Computed values

Task: estimate the r2SCAN meta-GGA result for MnIr3PtGa3 in I41/amd (remark: the magnetic order is undecided).
Answer: largest site-resolved magnetic moment 3.87 μ_B, volume magnetization μ0M 0.00 T, absolute spin polarisation at the Fermi level 0.00 % and energy of the lowest non-ferromagnetic order relative to the ferromagnetic state -45 meV per magnetic atom

Q: What does r2SCAN+U give for Mg2CoO4 in P4122 (remark: the magnetic order is undecided)?
A: The largest site-resolved magnetic moment is 1.04 μ_B, the volume magnetization μ0M is 0.17 T and the energy of the lowest non-ferromagnetic order relative to the ferromagnetic state is 0.0 meV per magnetic atom.